DFT results

With HSE, we obtain for LiLu2SbO6 (P1) a unit cell volume of 261.4 Å³ and a number of formula units Z of 2.